First-principles data

formula  method  volume of the unit cell [Å³]  number of formula units Z
orthorhombic zinc silicon nitride  DFT (PBE)  168.8  4